r2SCAN predicts that BaAg2Te2O8 (C2) has an enthalpy of formation of -1.18 eV/atom.
r2SCAN predicts that orthorhombic MgScTiCSn (#47) (+1.5% uniaxial strain parallel to [010]) has an electronic DOS in a window of about ±0.2 eV centered on the Fermi energy of 0.559 states/eV per atom, a strain energy per atom of 2.113 meV per atom and an axial stress under uniaxial loading (tensile positive) of 2.567 GPa.